DFT results

[r2SCAN meta-GGA] Ni9AlGe2 [P4/mmm]: theoretical band gap = 0.00 eV
[HSE06 hybrid DFT] PtS2 [Fd-3m]: theoretical band gap = 2.15 eV; vs experiment: PtS2 (P-3m1): band gap 0.95 eV (layer-type structure)
[DD-r²SCANH] MgBiO3 [R3]: theoretical band gap = 2.54 eV
[DD-r²SCANH] MgAl2Se4 [I-42m], +1.5% biaxial strain parallel to (001): theoretical band gap = 3.73 eV
[r2SCAN meta-GGA] Cu3SiO4 [I-42m]: theoretical band gap = 0.00 eV
[GAM] HfPdAgAl [F-43m], P = 10 GPa: theoretical band gap = 0.00 eV
[B3LYP+SOC] ordered Mg0.2Cd0.8Se [R3m]: theoretical band gap = 1.70 eV
[HSE06 hybrid DFT] TiF4 [I4/mmm]: theoretical band gap = 5.01 eV
[GW (G0W0 from r²SCAN)] La2O2Te [I4/mmm]: theoretical band gap = 3.35 eV
[r2SCAN meta-GGA] In3N [P3m1]: theoretical band gap = 0.00 eV
[r²SCAN+U+rVV10] TlPbMnBr5 [C2/c]: theoretical band gap = 3.50 eV
[HSE06 hybrid DFT] ZnWO4 [P2/c], +2% uniaxial strain parallel to [010]: theoretical band gap = 4.50 eV
[HSE06 hybrid DFT] RbTe3 [C2/m]: theoretical band gap = 0.32 eV
[r²SCAN+rVV10] Ag2InAsSe4 [P1]: theoretical band gap = 0.30 eV
[r2SCAN meta-GGA] AgAlO2 [Fmmm]: theoretical band gap = 0.94 eV; vs experiment: AgAlO2 (orthorhombic β, Pna21): band gap 2.95 eV
[r²SCAN+D3(BJ)-ATM] Ba3OS2 [P-3m1], 33% unlike-species pairs, P-3m1 ordering: theoretical band gap = 2.46 eV
[HSE06 hybrid DFT] Tl3CuMn2Cl9 [C2/m]: theoretical band gap = 1.53 eV
[WC] In4SbPBi2 [I-4], +1% biaxial strain parallel to (001): theoretical band gap = 0.00 eV
[DFT (PBEsol)] ZnSe(11-20) surface [R3m], thickness t = 4.0 Å: theoretical band gap = 2.59 eV; vs experiment: bulk ZnSe (phase not stated): band gap 2.7 eV (300 K, direct; zincblende and wurtzite not distinguished)
[HSE06 hybrid DFT] MgSiTeO6 [P42nm]: theoretical band gap = 3.61 eV
[rev-vdW-DF2] HfTiVS6 [P3m1], at the lattice parameters of HfTiVSe6: theoretical band gap = 0.00 eV
[HSE06 hybrid DFT] InGaSbAs [P4/nmm]: theoretical band gap = 0.00 eV
[r2SCAN meta-GGA] FeCo4Al3 [P4/mmm]: theoretical band gap = 0.00 eV
[HSE06 hybrid DFT] Al2Te2Se [Imm2]: theoretical band gap = 2.70 eV
[HSE06 hybrid DFT] Li2MnSnS4 [Pc]: theoretical band gap = 3.18 eV
[LAK] Sr4IrRu [P4/mmm]: theoretical band gap = 0.00 eV
[HSE06 hybrid DFT] C16H16CuN2O10 [P-1]: theoretical band gap = 2.77 eV
[HSE06 hybrid DFT] SrTe2O5 [P21/c]: theoretical band gap = 4.89 eV
[rMS-RPBEl] In4GaAlN3As3 [Cm]: theoretical band gap = 0.00 eV
[HSE06 hybrid DFT] C7H8ClCuN3O2 [P-1]: theoretical band gap = 3.53 eV
[GW (G0W0 from r²SCAN)] Ba2V2O7 [P-1]: theoretical band gap = 5.11 eV
[HSE06 hybrid DFT] ordered Cs0.5Li0.5F [C2/c]: theoretical band gap = 8.56 eV